DFT results

formula & symmetry & theory & ratio of the second-largest to the largest principal plasma energy & flat-surface solar absorptance [%] & daylight transmittance at a film thickness of 200 nm [%] & plasmonic quality factor −ε$_1$/ε$_2$ at 555 nm & reflectance (555 nm) [%] & ΔR between polarizations at 555 nm [points] \\
\hline
cubic CInLa$_3$ & Pm$\bar{3}$m & DFT-r2SCAN & 1 & 50 & 0.00 & 0.13 & 50 & 0 \\